Calculated properties

r2SCAN with HSE06 band edges gives Zn-site vanadium in spinel S4Sc2Zn (remark: further charges may be stable) a (+2/+3) defect level above the top of the valence band of 0.04 eV, a (+2/+3) defect level below the bottom of the conduction band of 1.53 eV, a (+1/+2) defect level above the top of the valence band of 0.18 eV, a (+1/+2) defect level below the bottom of the conduction band of 1.39 eV, a (0/+1) defect level above the top of the valence band of 1.47 eV and a (0/+1) defect level below the bottom of the conduction band of 0.10 eV.

HSE gives Ac vacancy in AcBi3S6 in P21/m a (-3/-1) defect level above the top of the valence band of 0.87 eV and a (-3/-1) defect level below the bottom of the conduction band of 1.17 eV.

HSE predicts that interstitial Ti in amorphous AlN (mean over sites) (remark: this method failed its lab check in oxides; a learned potential made the glass) has a (+2/+3) defect level above the top of the valence band of 1.41 eV, a (+2/+3) defect level below the bottom of the conduction band of 2.10 eV, a (+1/+2) defect level above the top of the valence band of 2.33 eV, a (+1/+2) defect level below the bottom of the conduction band of 1.19 eV, a (0/+1) defect level above the top of the valence band of 2.67 eV and a (0/+1) defect level below the bottom of the conduction band of 0.84 eV.

r2SCAN with HSE06 band edges predicts that Cr on Mg's site in Sr2MgH6 in P-3m1 has a (+1/+4) defect level above the top of the valence band of 1.12 eV, a (+1/+4) defect level below the bottom of the conduction band of 2.60 eV, a (0/+1) defect level above the top of the valence band of 2.68 eV, a (0/+1) defect level below the bottom of the conduction band of 1.04 eV, a (-1/0) defect level above the top of the valence band of 3.25 eV and a (-1/0) defect level below the bottom of the conduction band of 0.47 eV.

HSE predicts that a missing Se atom in Pd3Se8Ta2 in Pbam, #55 (Wyck. 4h, x/a = 0.07, y/b = 0.38, z/c = 0.5) (remark: further charges may be stable) has a (0/+1) defect level above the top of the valence band of 0.34 eV and a (0/+1) defect level below the bottom of the conduction band of 0.89 eV.

r2SCAN with HSE06 band edges gives Hf-site C in baddeleyite-type HfO2 a (0/+1) defect level above the top of the valence band of 1.00 eV, a (0/+1) defect level below the bottom of the conduction band of 4.68 eV, a (-2/0) defect level above the top of the valence band of 4.13 eV, a (-2/0) defect level below the bottom of the conduction band of 1.56 eV, a (-4/-2) defect level above the top of the valence band of 4.77 eV and a (-4/-2) defect level below the bottom of the conduction band of 0.92 eV.

HSE predicts that interstitial H in O8SnSrV2 in C2/c, #15 has a (0/+1) defect level above the top of the valence band of 3.21 eV and a (0/+1) defect level below the bottom of the conduction band of 1.65 eV.

r2SCAN with HSE06 band edges predicts that Si-site P in O4SiZn2-III in Pnma, #62 has a (0/+1) defect level above the top of the valence band of 4.58 eV and a (0/+1) defect level below the bottom of the conduction band of 0.12 eV.

r2SCAN+rVV10 with HSE06 band edges gives interstitial H in Ga4AlSb5 in R3m a (-1/+1) defect level above the top of the valence band of 0.28 eV and a (-1/+1) defect level below the bottom of the conduction band of 0.69 eV.

HSE gives Zn-site Li in Cd4S5Zn in R3m, #160 (remark: further charges may be stable) a (-1/+1) defect level above the top of the valence band of 0.40 eV and a (-1/+1) defect level below the bottom of the conduction band of 1.80 eV.

r²SCAN predicts that N on O's site in cubic Sc2O3 in Ia-3 has a (+2/+4) defect level above the top of the valence band of 0.50 eV, a (0/+2) defect level above the top of the valence band of 1.02 eV and a (-1/0) defect level above the top of the valence band of 1.45 eV.

r2SCAN with HSE06 band edges predicts that O-site F in BBa2BrO3 in P-3m1, #164 (remark: further charges may be stable) has a (0/+1) defect level above the top of the valence band of 3.79 eV and a (0/+1) defect level below the bottom of the conduction band of 1.10 eV.

r2SCAN with HSE06 band edges predicts that O-site F in LiO8Ta3 in C2/c, #15 (8f (0.15, 0.05, 0.06)) (remark: further charges may be stable) has a (0/+1) defect level above the top of the valence band of 4.60 eV and a (0/+1) defect level below the bottom of the conduction band of 0.34 eV.

r2SCAN with HSE06 band edges predicts that a missing vanadium atom in BiO6VZn2 in P-1, #2 has a (+1/+2) defect level above the top of the valence band of 0.67 eV, a (+1/+2) defect level below the bottom of the conduction band of 3.38 eV, a (0/+1) defect level above the top of the valence band of 1.55 eV and a (0/+1) defect level below the bottom of the conduction band of 2.50 eV.

r2SCAN with HSE06 band edges predicts that the Bi self-interstitial in B3BiO6 in Pca21, #29 has a (+1/+3) defect level above the top of the valence band of 3.12 eV, a (+1/+3) defect level below the bottom of the conduction band of 2.25 eV, a (0/+1) defect level above the top of the valence band of 4.49 eV, a (0/+1) defect level below the bottom of the conduction band of 0.88 eV, a (-1/0) defect level above the top of the valence band of 5.18 eV and a (-1/0) defect level below the bottom of the conduction band of 0.19 eV.

r2SCAN with HSE06 band edges predicts that Y-site Mg in F5SrY in C2/c, #15 (remark: further charges may be stable) has a (-1/0) defect level above the top of the valence band of 1.76 eV and a (-1/0) defect level below the bottom of the conduction band of 7.72 eV.